{"compound": "ThIrI", "space_group": "P-3m1", "method": "r2SCAN+rVV10", "unit cell volume [Å³]": 183.3, "number of atoms in the cell": 6}
{"compound": "Co2Ta2VO8", "space_group": "C2/c", "method": "PBE+U", "unit cell volume (52 atoms) [Å³]": 610.0}
{"compound": "Pb2ScPaS6", "space_group": "R3", "method": "r2SCAN+rVV10", "unit cell volume (hexagonal axes) [Å³]": 759.9, "number of atoms in the cell": 30}
{"compound": "MgIrB", "space_group": "P6_222", "method": "r2SCAN", "unit cell volume [Å³]": 226.8, "number of atoms in the cell": 18, "volume per atom [Å³]": 12.60}
{"compound": "PbZrMo2S6", "space_group": "P63/mcm", "method": "r2SCAN", "volume of the conventional unit cell [Å³]": 427.4, "number of atoms in the cell": 20}
{"compound": "RbKHgSb", "space_group": "P6_3mc", "method": "MS-B86bl", "unit-cell volume [Å³]": 330.0, "number of atoms in the cell": 8}
{"compound": "Ag2O", "space_group": "P4_2/mnm", "method": "PBEsol", "unit cell volume [Å³]": 91.74, "number of formula units Z": 2}
{"compound": "Sr16Ca7AlTaW7O48", "space_group": "P1", "method": "r2SCANh", "volume of the conventional unit cell (80 atoms) [Å³]": 1082, "volume per atom [Å³]": 13.53}